Simulation summary

Compound	Symmetry	System	Method	Remark	Result	lab value
orthorhombic W2O11P2	Pnnm	-	hybrid DFT (HSE06)	-	computed band gap Eg 3.87 eV	-
RbTlCdSe2	C2/m	(010) surface, 4.4 Å film	HISS	-	computed band gap Eg 2.95 eV	-
Cs3PbMn2Cl9	P-3m1	-	r2SCAN+U+rVV10 shifted to the HSE06 gap	-	optical absorption edge at 1 μm⁻¹ (direct transitions only) 4.66 eV; computed absorption threshold measured from the band-gap energy 0.27 eV; optical absorption edge at 10 μm⁻¹ (direct transitions only) 4.80 eV; α at 589 nm (direct transitions only) 0.00 per μm; ideal solar cell efficiency for a 0.5 μm thick absorber with direct absorption only 0.0 %	-
Pt(111) on ZnO(11−20) (wurtzite structure)	-	-	r2SCAN+rVV10 with HSE06 band edges	-	Schottky barrier Φn 0.595 eV	Pt on ZnO: Schottky barrier for electrons = 0.75 eV (nonpolar face, vacuum-cleaved, internal photoemission)
orthorhombic IrCo3	Pmm2	-	DFT (r2SCAN)	-	magnitude of the Ir spin magnetic moment with spin-orbit coupling 0.58 μB; total ms (with SOC) 6.02 μB per formula unit	-
HfO2(100) [P42/nmc]/C(110) [Fd-3m] interface, coincidence cell 3	-	-	r2SCAN+rVV10	-	minimum interfacial distance 1.50 angstrom	-
monoclinic CuCa5O6	C2/m	(131) slab, outermost layer CuCa5O6, subsurface CuCa5O6, from the bulk band edges	hybrid DFT (HSE06)	-	surface electron affinity χ 1.81 eV	-
monoclinic Ca7Ge2NbN9	P21/m	-	DFT (r2SCAN)	-	electron effective mass 0.87 m_e	-
orthorhombic CuNiLa2	Amm2	on the lattice of La2PdCu	DFT (PBEsol)	-	min. optical phonon freq. at Γ (imag. as negative) 65.01 1/cm	-
KTP-type RbTiO5As	-	-	PBE0	-	computed band gap Eg 5.79 eV	-
A-La2O3	-	substitutional germanium impurity at the lanthanum site complexed with a substitutional zirconium impurity at the lanthanum site	hybrid DFT (HSE06)	the host may rearrange around Ge_La–Zr_La(+3)	binding energy Eb (Fermi level at the host's own trapped hole's level, energy cost of separating the pair) 0.42 eV	-
ThCr2Si2-type BaRh2As2	I4/mmm	-	DFT (r2SCAN)	-	ρa(300 K) 37 μΩ-cm; electrical resistivity along the c axis at 300 K 44 μΩ-cm	-